Q: What does PBEsol+DMFT at 600 K with a fixed double counting give for FeCo3B4 (Pm, No. 6)?
A: The smaller of the magnetic-ion shares of the valence and conduction band edge states in DMFT, taken as 0 when no gap exists or a wide band sets it is 0.00 % and the electronic heat capacity coefficient by DMFT is 30.32 mJ/(mol K²).

Task: estimate the PBEsol+DMFT at 600 K with a fixed double counting result for V5MnNi2 (P-4m2, No. 115) (double counting: fixed, bands: pbesol, kelvin: 600).
Answer: smaller of the magnetic-ion shares of the valence and conduction band edge states in DMFT, taken as 0 when no gap exists or a wide band sets it 0.00 % and electronic heat capacity coefficient by DMFT 59.2 mJ/(mol K²)

Task: estimate the r2SCAN+DMFT at 600 K with a fixed double counting result for GdCo4Sn6 (I-42m, No. 121).
Answer: smaller of the magnetic-ion shares of the valence and conduction band edge states in DMFT, taken as 0 when no gap exists or a wide band sets it 0.00 % and electronic heat capacity coefficient by DMFT 22.9 mJ/(mol K²)

Q: What does PBEsol+DMFT at 600 K with a fixed double counting give for Nb2V4InSn (Amm2)?
A: The smaller of the magnetic-ion shares of the valence and conduction band edge states in DMFT, taken as 0 when no gap exists or a wide band sets it is 0.00 % and the electronic heat capacity coefficient by DMFT is 36.0 mJ/(mol K²).

Q: What does PBEsol+DMFT at 600 K with a fixed double counting give for Zn5Cr2N7 (Cc) (double counting: fixed, bands: pbesol, kelvin: 600)?
A: The smaller of the magnetic-ion shares of the valence and conduction band edge states in DMFT, taken as 0 when no gap exists or a wide band sets it is 0.00 % and the electronic heat capacity coefficient by DMFT is 34 mJ/(mol K²).

Q: What does PBEsol+DMFT at 600 K with a fixed double counting give for MoMn5C3 (Cm) (double counting: fixed, bands: pbesol, kelvin: 600)?
A: The smaller of the magnetic-ion shares of the valence and conduction band edge states in DMFT, taken as 0 when no gap exists or a wide band sets it is 0.00 % and the electronic heat capacity coefficient by DMFT is 82.8 mJ/(mol K²).

Task: estimate the r2SCAN+DMFT at 600 K with a fixed double counting result for Y3FeNi (C2/m, No. 12) (double counting: fixed, bands: r2scan, kelvin: 600).
Answer: smaller of the magnetic-ion shares of the valence and conduction band edge states in DMFT, taken as 0 when no gap exists or a wide band sets it 0.00 % and electronic heat capacity coefficient by DMFT 22.5 mJ/(mol K²)

Q: What does PBEsol+DMFT at 600 K with a fixed double counting give for V8Rh (I4/mmm, No. 139) (double counting: fixed, bands: pbesol, kelvin: 600)?
A: The smaller of the magnetic-ion shares of the valence and conduction band edge states in DMFT, taken as 0 when no gap exists or a wide band sets it is 0.00 % and the electronic heat capacity coefficient by DMFT is 34.2 mJ/(mol K²).